First-principles data

CoRhTe4 (P21/c)
functional: r2SCAN
sizes of spin moments (with spin-orbit coupling, Co): 1.59 μB
sizes of spin moments (with spin-orbit coupling, Rh): 0.18 μB
net spin moment (with spin-orbit coupling): 1.84 μB per formula unit

GdI2 (P63/mmc)
functional: r²SCAN+rVV10
sizes of spin moments (with spin-orbit coupling, Gd): 7.38 μB

AlMnTlF6 (No. 74)
functional: r²SCAN+U
sizes of spin moments (with spin-orbit coupling, Mn): 4.24 μB

Sn3CoCu2S8 (No. 166)
functional: r2SCAN
sizes of spin moments (with spin-orbit coupling, Co): 1.20 μB
net spin moment (with spin-orbit coupling): 1.00 μB per formula unit

TlCeTeS (R3m)
functional: r²SCAN+rVV10
sizes of spin moments (with spin-orbit coupling, Ce): 1.00 μB

UKCs2Se4 (No. 10)
functional: r²SCAN+rVV10
sizes of spin moments (with spin-orbit coupling, U): 1.20 μB

CoNi4Pt7 (P-1)
functional: r2SCAN
sizes of spin moments (with spin-orbit coupling, Co): 2.16 μB
sizes of spin moments (with spin-orbit coupling, Ni): 0.94 μB
net spin moment (with spin-orbit coupling): 7.79 μB per formula unit

Fe2CoPt5 (Pbam)
functional: r2SCAN
sizes of spin moments (with spin-orbit coupling, Fe): 3.46 μB
sizes of spin moments (with spin-orbit coupling, Co): 2.13 μB
sizes of spin moments (with spin-orbit coupling, Pt): 0.40 μB
net spin moment (with spin-orbit coupling): 10.66 μB per formula unit